First-principles data

According to rMS-RPBEl, Cu₂Sn₃ (P3̄m1) (remark: doubtful: it includes the strain energy of another functional's geometry) has an E_form of 0.06 eV atom⁻¹.

At the HSE06 level, CdGa₂Se₂S₂ (C2) shows a calculated E_g of 2.79 eV. In experiments on CdGa2Se2S2 (phase not stated), the band gap is 2.67 eV (300 K, direct, absorption).

At the r2SCAN level, Ac₂H₄Se (R3̄m) shows a Bader partial charge averaged over Ac sites of 2.03 e, a Bader partial charge averaged over H sites of -0.68 e and a Bader partial charge averaged over Se sites of -1.33 e.

According to r2SCAN, Ca3Mg2Ni13 (R-3m) has a plasma frequency ω_p of 3.05 eV, a Fermi velocity v_F (rms) of 2.61 ×10⁵ m/s, a ρλ of 15.6 ×10⁻¹⁶ Ω m², an ω_p,min of 2.62 eV, a plasma frequency along the direction where it is highest of 3.25 eV and a resistivity–mean free path product along the best axis of 14.3 ×10⁻¹⁶ Ω m².

According to r2SCAN, Ag₂Ga₃Sn (C2/m) has an E_form of 0.15 eV atom⁻¹.

According to LDA, Ge₄Si₃C (P3m1) (remark: without LO-TO splitting) has a maximum zone-center phonon frequency (no LO-TO splitting) of 636 cm^-1.

According to r2SCAN, Ba₃Au₃Al (C2/m) has an orbital-resolved DOS at E_F for Ba 5d (eV⁻¹ per Ba atom) of 0.80, an orbital-resolved DOS at E_F for Au 5d (eV⁻¹ per Au atom) of 0.056 and an orbital-resolved DOS at E_F for Al 3p (eV⁻¹ per Al atom) of 0.67.

At the r2SCAN level, kieserite-type MgSeO₄·H₂O (C2/c) shows an average frequency weighted by the Mg partial VDOS of 312 cm^-1, an average frequency weighted by the H partial VDOS of 1707 cm^-1, an average frequency weighted by the Se partial VDOS of 345 cm^-1 and an average frequency weighted by the O partial VDOS of 458 cm^-1.

According to HSE06, MgBi₂O₆ (P3̄1m) has a density ρ of 7.742 g/cm^3, an average distance from each atom to its closest neighbor of 2.107 Å, a unit-cell parameter a of 5.418 Å, a c lattice constant of 4.541 Å and an average distance from the Bi site to its 6 nearest neighbors of 2.097 Å.

At the r2SCAN level, NaAg₂InCl₆ (R3) (-3% isotropic strain within the (0001) plane) shows a calculated lowest direct bandgap of 2.320 eV.

According to r2SCAN, Sc₂AgGa₂ (P4/mbm) has a volume-normalised absorption cross-section of a small spherical particle in water over 400–700 nm of 19 μm²/μm³ and a volume-normalised absorption cross-section of a small spherical particle in water over 700–1350 nm of 7.1 μm²/μm³.

According to r2SCAN+rVV10 shifted to the HSE06 gap, C6H5Cu2N5 (P21/c) has a long-wavelength refractive index of 1.97, an ε_inf of 3.88, a n(589 nm) of 2.08, a birefringence in the long-wavelength limit of 0.330, a birefringence at 589 nm of 0.383 and a constringence of 9.5.

At the r2SCAN and r2SCAN+rVV10 level, Sn4Se3S (Pm) (remark: signs depend on the cell's orientation) shows an electronic part of the linear electro-optic coefficient r33 of 0.16 pm/V, an electronic part of the linear electro-optic coefficient r11 of 0.06 pm/V, an electronic part of the linear electro-optic coefficient r62 of 0.21 pm/V, an electronic part of the linear electro-optic coefficient r13 of 0.00 pm/V, an electronic part of the linear electro-optic coefficient r21 of 0.19 pm/V and an electronic part of the linear electro-optic coefficient r31 of 0.06 pm/V.

According to r2SCAN, Ba₁₂InSi₅ (Immm) has a Fermi-level density of states of 0.24 per eV per atom.

At the r2SCAN+rVV10 with HSE06 band edges level, BaS(100) [Fm3̄m] on BaCeO₃(010) [Pnma] shows an E_v(BaS) - E_v(BaCeO₃) of 1.29 eV and an E_c(BaS) - E_c(BaCeO₃) of 0.455 eV.

At the r2SCAN and r2SCAN+rVV10 level, AlAsS₄ (I222) shows an index of refraction for a-polarized light of 2.272, a n (E ∥ b) of 1.915 and a refractive index for polarisation parallel to the c-axis of 2.005.

According to r2SCAN, CuGaSeS (I212121) has a single-axis rms displacement u_rms (Cu, 0 K) of 0.052 Å, a single-axis rms displacement u_rms (Ga, 0 K) of 0.043 Å, a single-axis rms displacement u_rms (Se, 0 K) of 0.041 Å and a single-axis rms displacement u_rms (S, 0 K) of 0.049 Å.

At the HSE06 level, a lithium-on-strontium substitution in STO (SrTiO₃) (Imma) (remark: By its imaginary polar vibration the perfect crystal would distort at 0 K, and these numbers are for the undistorted form) shows a (1+/1-) transition level above the valence band of 0.64 eV and a (1+/1-) transition level below the conduction band of 2.74 eV.

At the r2SCAN+rVV10 level, Pnma NiSi(111) on P63/mmc Zr2N2S(0001) (remark: this method failed a lab check: work of separation) shows a work of separation of 2.01 J/m².

According to r2SCAN, In₂UO₆ (P321) has an average volume per atom of 13.4 Å3/atom.

At the r2SCAN level, Nb3Ge2 (P4/mbm) shows a phonon energy at which the cumulative resistivity at 77 K reaches 50% of its total of 14 meV.

At the r2SCAN level, AgAs₂O₆ (C2/m) shows a magnetic moment of 0.00 μ_B/atom.

According to r2SCAN+U, TlSrPuCl₆ (P3̄1c) has a Cl-site V_zz of -3.65 ×10²¹ V/m², a (V_xx − V_yy)/V_zz at the Cl site of 0.87, a magnitude of the Cl quadrupole coupling constant of 7.21 MHz and a frequency of the uppermost Cl NQR line of 4.03 MHz.

At the r2SCAN+rVV10 with HSE06 band edges level, an aluminum-on-tin substitution in Janus SnSeS shows a number of unpaired electrons (q = +1) of 0.00, a number of unpaired electrons (q = 0) of 1 and a number of unpaired electrons (q = -1) of 0.00.